HSEsol predicts that the (100) face of Au1 La2 Ni2 (Cmmm, no. 65) (7.8 Å film) (remark: doubtful: it includes the strain energy of another functional's geometry) has a surface energy of 1.24 J/m².
DFT-r2SCAN predicts that the (01-11) face of Ba1 Mg1 O2 (P3_121, no. 152) has a surface energy of 1.08 J/m².
DFT-r2SCAN gives the (110) face of Al4 Co5 Si1 (P4/mmm, no. 123) (terminated by Al4 Co5 Si1 over Al4 Co5 Si1) a surface energy of 2.13 J/m².
DFT-r2SCAN predicts that the (001) face of Er1 Pd1 Sn1 (Pnma, no. 62) (terminated by Er over PdSn) has a surface energy of 1.44 J/m².
DFT-r2SCAN predicts that the (100) face of Ga16 Pd1 Se16 Sr7 Te16 (P2, no. 3) has a surface energy of 0.34 J/m².
DFT-r2SCAN gives the (0001) surface of MgAl2Ge2 (P-3m1) a surface energy of 0.64 J/m².
DFT-r2SCAN gives the (0001) surface of CoNi2 (P-3m1) (12.0 Å film) (remark: doubtful: it includes the strain energy of another functional's geometry) a surface energy of 1.96 J/m².
DFT-r2SCAN predicts that the (103) face of As2 Pd7 Y1 (I4/mmm, no. 139) has a surface energy of 1.20 J/m².
DFT-r2SCAN gives the (213) face of Be3 Ni1 (I4/mmm, no. 139) (no spin) a surface energy of 2.44 J/m².
DFT-r2SCAN predicts that the (111) surface of La4As3 (I-43d) has a surface energy of 0.98 J/m².
DFT-r2SCAN gives the (100) face of trirutile LiNbWO6 (terminated by 3 O over LiNbW) a surface energy of 0.86 J/m².
r2SCAN+SOC gives the (10-10) face of Ga1 Ir3 Sc2 (P-3m1, no. 164) (7.6 Å film) (remark: doubtful: it includes the strain energy of another functional's geometry) a surface energy of 2.24 J/m².
DFT-r2SCAN predicts that the (102) surface of Zr2Se3S3 (P21/m) has a surface energy of 0.19 J/m².
r2SCAN+rVV10 predicts that the (101) face of tantalum ditelluride (C2/m, no. 12) (terminated by Te over Te, Ta, Te and Ta) has a surface energy of 0.46 J/m².
r2SCAN+U predicts that the (010) surface of Ca2CoTeO6 (P21/c) (ending in O over O) has a surface energy of 1.29 J/m².
SevenNet-0 (machine-learned potential) predicts that the (0001) face of Ni3 Rh1 (P6_3/mmc, no. 194) (8.2 Å film) has a surface energy of 1.81 J/m².
r2SCAN+rVV10 predicts that the (10-1) face of Br7 Ge2 Rb3 (P2_1/c, no. 14) has a surface energy of 0.23 J/m².
DFT-r2SCAN gives the (111) face of cubic sodium tetraselenophosphate (I-43m, no. 217) a surface energy of 0.42 J/m².
DFT-HSE06 gives the (001) face of Ag2 Au5 Pd2 (C2/m, no. 12) (8.1 Å film) (remark: doubtful: it includes the strain energy of another functional's geometry) a surface energy of 1.06 J/m².
DFT-r2SCAN predicts that the (321) face of Si3 W4 (I-43d, no. 220) has a surface energy of 2.16 J/m².
DFT-r2SCAN predicts that the (0001) face of Co7 Ni2 (P-31m, no. 162) has a surface energy of 2.21 J/m².
DFT-r2SCAN predicts that the (001) surface of CaNiZnSi2 (I-4m2) (ending in half a plane of Ca over Si) has a surface energy of 1.55 J/m².
r2SCAN+rVV10 gives the (0001) face of ordered Ge0.25Si0.75 (R-3m, no. 166) a surface energy of 1.62 J/m².
SevenNet-0 (machine-learned potential) predicts that the (110) face of Co1 Ru1 Ta1 Zn1 (F-43m, no. 216) (12.7 Å film) has a surface energy of 1.66 J/m².
r2SCAN+rVV10 gives the (110) face of As4 Cd1 Ge1 In2 (I-4, no. 82) a surface energy of 0.72 J/m².
DFT-r2SCAN predicts that the (103) face of Ge2 Ir2 U1 (P4/nmm, no. 129) has a surface energy of 1.42 J/m².
DFT-PBEsol gives the (001) face of Fe2 Ni6 Pd1 (C2/m, no. 12) (14.3 Å film) a surface energy of 2.94 J/m².
DFT-r2SCAN predicts that the (100) face of CsCl-type CoBe has a surface energy of 2.35 J/m².
DFT-r2SCAN gives the (31-2) face of ordered MgSe0.2S0.8 (C2/m, no. 12) a surface energy of 0.46 J/m².
DFT-r2SCAN predicts that the (211) face of In1 Sc1 (P4/mmm, no. 123) has a surface energy of 1.19 J/m².
r2SCAN+rVV10 gives the (100) face of B1 magnesium sulphide a surface energy of 0.63 J/m².
PET-MAD-S 1.6 (machine-learned potential) predicts that the (100) face of Cu1 P2 Pd7 (I4/mmm, no. 139) (5.8 Å film) has a surface energy of 1.37 J/m².